| compound | symmetry | system | functional | remark | result |
|---|---|---|---|---|---|
| LaTiNbO6 | C2 | - | DFT-r2SCAN | - | max. longitudinal piezo coefficient e 0.14 C/m²; largest longitudinal piezoelectric charge coefficient 1.6 pC/N; maximum shear piezoelectric coefficient d 4.6 pC/N; hydrostatic piezoelectric strain coefficient (magnitude) 0.2 pC/N; maximum g33 over all directions 7.4 mV m/N; square of the maximum thickness-mode electromechanical coupling factor 0.1 % |
| HfSnF6 | C2/m | - | DFT-r2SCAN | - | energy above the convex hull 75 meV/atom; energy of cohesion 5.24 eV per atom; ρ_calc 4.16 g/cm^3; SOC-corrected formation energy -3.369 eV per atom |
| La3Mg4Sn4 | Immm | - | DFT-r2SCAN | - | per-atom electron population of the occupied La(5d) states 2.3; lanthanum 5d band centre (filled states only, Fermi level at zero) -2.14 eV; per-atom electron population of the occupied La(4f) states 0.1; lanthanum 4f band centre (filled states only, Fermi level at zero) -1.41 eV; per-atom electron population of the occupied Sn(5s) states 1.5; tin 5s band centre (filled states only, Fermi level at zero) -7.71 eV |
| Cs2Hg2SnBr4 | I4/mmm | - | r²SCAN+rVV10 | - | reflectance at 450 nm 23 %; reflectance at 550 nm 22 %; reflectance at 633 nm 34 %; reflectance at 650 nm 40 % |
| Ti3Co2Ag | P4/mmm | - | optPBE-vdW | - | DOS within ~0.4 eV of EF 1.157 states/eV per atom; spin polarization near the Fermi level 16.90 %; maximum spin magnetic moment on a single atom 0.734 μ_B |
| Pd15Ga4Bi | P4/mmm | - | DFT-r2SCAN | - | ε1 at 633 nm -5.0; imaginary relative permittivity (2nk) at 633 nm 32 |
| ordered Mg0.2Zn0.8Se0.4Te0.6 | R3m | - | DFT-HSE06 | - | formation energy from the elements -0.76 eV per atom |
| monoclinic Bi4Ti3O12 | - | - | DFT-r2SCAN | - | mass-specific isochoric heat capacity at 298 K 0.324 J/g·K |
| perovskite SrVO3 | - | - | DFT-PBEsol | the magnetic order is undecided | largest atom-resolved magnetic moment 0.14 μ_B; net magnetization 0.04 T; abs(P(EF)) 7 %; lowest energy among non-FM spin configurations, referenced to FM 2 meV per magnetic atom |
| brannerite-type ZnV2O6 | - | substitutional Ni impurity at the Zn site | r²SCAN with HSE06 band edges | - | (+/0) thermodynamic transition level above the valence band edge 1.08 eV; (+/0) thermodynamic transition level below the conduction band edge 2.74 eV; (0/−) thermodynamic transition level above the valence band edge 3.23 eV |
| Dy3CuSiS7 | P6_3 | - | DFT-HSE06 | - | ε_inf 6.52; optical refractive index 2.55; Δn 0.049; reflectance R (hν < Eg) 0.191; αel 37.1 Å³ per formula unit |
| SrYAu2Ge2 | P-3m1 | - | DFT-r2SCAN | - | reflectance at 450 nm 35 %; reflectance at 550 nm 51 %; reflectance at 633 nm 56 %; reflectance at 650 nm 59 % |
| VSb2Te4 | R-3m | - | r²SCAN+rVV10 | - | volume 30.2 Å^3/atom |
| Ba3La2(CO3)5F2 | C2/m | - | DFT-HSE06 | - | ε_inf 2.85; optical refractive index 1.69; Δn 0.148; reflectance R (hν < Eg) 0.066; αel 33.1 Å³ per formula unit |
| YbNi4P2 | P42/mnm | neutral Ni vacancy, 28-atom cell, from the pure elements | DFT-HSE06 | doubtful: it includes the strain energy of another functional's geometry | formation enthalpy 1.36 eV |
| Sr2AlSbSe5 | Cmc21 | - | r²SCAN+rVV10 | - | energy separation between the two highest valence bands 0.17 eV |
| double perovskite Ba2YSbO6 | Fm-3m | - | DFT-r2SCAN | - | Ba phonon band center 96 cm^-1; Y phonon band center 212 cm^-1; Sb phonon band center 250 cm^-1; O phonon band center 383 cm^-1 |
| Cs5Ta2Nb3O10F10 | Cm | - | DFT-r2SCAN | - | ρ_calc 5.17 g/cm^3; decomposition energy (negative if stable) 8 meV/atom; energy of cohesion 5.70 eV per atom |
| NbFeP | Pnma | - | r²SCAN + SOC | The undoped crystal's own electrons and holes change the coefficient by 10 μV/K or more up to 10²¹ per cm³ at 300 K, up to 10²¹ at 600 K and up to 10²¹ at 900 K, and the second set's often at heavier doping and lower temperature too. Those values, of which some even have their sign reversed, hang on the overlap, and on giving electrons and holes the same relaxation time. r2SCAN can close a real gap | intrinsic S at 300 K -4 μV K⁻¹; intrinsic S at 600 K -3 μV K⁻¹; intrinsic S at 900 K 1 μV K⁻¹ |
| Nb6AgPd3 | Amm2 | - | DFT-PBEsol | - | formation energy from the elements -0.17 eV per atom |
| Mg2Pb2SnS5 | R-3m | - | MACE-MPA-0 (machine-learned potential) | - | bulk elastic modulus 56 GPa |
| AgMg2AlS4 | I-42m | electrons | r²SCAN + SOC | - | peak relaxation-time-normalized power factor at 600 K with S at least 100 μV K⁻¹ in absolute value 5.8 ×10¹⁰ W/(m K² s); peak relaxation-time-normalized power factor at 900 K with S at least 100 μV K⁻¹ in absolute value 11 ×10¹⁰ W/(m K² s) |
| Sr3PdGa10O20 | C2/m | neutral O vacancy, site 4i at 0.43 0 0.6, O-rich | DFT-r2SCAN | - | formation enthalpy 2.79 eV |
| Mo3VSeTe7 | P3m1 | substitutional Bi impurity at the Te site (site 6 of 7), 1/21 substitution | r²SCAN+rVV10 | - | a-axis lattice constant 3.513 Å; lattice constant c 28.18 Å; mean dopant-site bond length (CN = 3) 2.891 Å; lattice volume change on a per-atom basis 0.124 % |
| EuRhAl4Si2 | P4/mmm | - | DFT-r2SCAN | - | elastic modulus c11 166 GPa; elastic modulus c12 60.0 GPa; elastic modulus c13 70.3 GPa; elastic modulus c33 159 GPa; elastic modulus c44 66.6 GPa; elastic modulus c66 52.7 GPa |
| SiC | - | diffusion of Si-site S via Si vacancies, 3C, +1 charge state, unpaired electrons: 1 | DFT-HSE06 | this method missed its lab check | migration energy for three-dimensional diffusion 6.21 eV |
| Na(H3PO4)(H2PO4) | P2_1/c | (10-2) face, terminated by H over H and O, from the bulk band edges | DFT-r2SCAN | - | surface ionization energy 8.24 eV |
| Bi2Nb3Te5 | R3m | - | strained cells' levels (r²SCAN, without spin-orbit coupling) | - | deformation potential E_def of the valence band 0.7 eV |
| La4V5Si4O22 | P-1 | - | r²SCAN+U and HSE06 | - | ε_inf 4.65; ionic permittivity 16.5; optical refractive index 2.16; Δn 0.335; reflectance R (hν < Eg) 0.134; αel 54.6 Å³ per formula unit |
| Ca3Au2Si4 | C2/m | - | DFT-r2SCAN | - | average imaginary part of the interband relative permittivity (800–2500 nm) 16 |
| YTiGe | I4/mmm | - | DFT-PBEsol | - | magnetic moment per atom 0.44 Bohr magnetons per atom |
| Na3PuO4(O2) | P2_1/c | - | DFT-HSE06 | - | calculated minimum direct energy gap 2.55 eV |